Simulation summary

Calculations on Ni2Mn3O8 (Pmn21) with DFT-r2SCAN yield a T_CW of -190 K and an energy width of the spin-wave spectrum of 123 meV.
With DFT-r2SCAN, we obtain for monoclinic O6 P2 Sr1 (#4) an E_above_hull of 13 meV per atom, a cohesive energy (E_coh) of 5.57 eV per atom and a mass per unit volume of 3.20 g/cc. Experiment gives O6 P2 Sr1 (amorphous) a density of 3.2 g/cm³ (metaphosphate glass).